{"formula": "Cu4HfSe4", "sg": "I-42m", "xc": "r2SCAN", "largest shear thickness coupling k2 [%]": 0.1, "largest clamped film e31f [C/m²]": 0.10, "largest harvesting figure [GPa]": 0.12}
{"formula": "Hf1 La2 O6 Sr1", "sg": "R3, No. 146", "xc": "r2SCAN", "largest shear thickness coupling k2 [%]": 3.2, "largest clamped film e31f [C/m²]": 0.36, "largest harvesting figure [GPa]": 0.76}
{"formula": "Cu4 Mn1 S7 Si2", "sg": "C2, No. 5", "xc": "r2SCAN and PBEsol+U", "largest shear thickness coupling k2 [%]": 0.5, "largest clamped film e31f [C/m²]": 0.18, "largest harvesting figure [GPa]": 0.36}
{"formula": "LuYO2(O2)", "sg": "Cm", "xc": "r2SCAN", "largest shear thickness coupling k2 [%]": 0.6, "largest clamped film e31f [C/m²]": 0.28, "largest harvesting figure [GPa]": 0.8}
{"formula": "Ba1 Pd1 Te1", "sg": "I41md, No. 109", "xc": "r2SCAN+rVV10 and r2SCAN", "largest shear thickness coupling k2 [%]": 2.0, "largest clamped film e31f [C/m²]": 0.43, "largest harvesting figure [GPa]": 1.3}
{"formula": "Ag3 Bi1 S3", "sg": "R3c, No. 161", "xc": "r2SCAN", "largest shear thickness coupling k2 [%]": 11.8, "largest clamped film e31f [C/m²]": 0.55}
{"formula": "YSi3N5", "sg": "P212121", "xc": "r2SCAN", "largest shear thickness coupling k2 [%]": 5.6, "largest clamped film e31f [C/m²]": 1.18, "largest harvesting figure [GPa]": 9.2}